At the HSE level, Al5Ni2Nb (I4/mmm, tetragonal) shows a cell volume V (Z = 2) of 221.0 Å³.